Simulation summary

| Formula | Symmetry | Functional | Result |
|---|---|---|---|
| Na3Mn2O4 | C2, monoclinic | r²SCAN | conventional cell volume 454.0 Å³; number of formula units Z 4; volume per atom 12.61 Å³ |
| cubic yttrium oxide fluoride | F-43m, cubic | B1WC | conventional cell volume (12 atoms) 151.6 Å³; volume per atom 12.64 Å³ |
| GaB3Sb4 | Pmm2, orthorhombic | SevenNet-l3i5 (machine-learned potential) | conventional cell volume 164.8 Å³; number of atoms in the cell 8; volume per atom 20.60 Å³ |
| CaMgAu2Al | F222 | r2SCAN+D3(BJ) | conventional cell volume (20 atoms) 414.5 Å³ |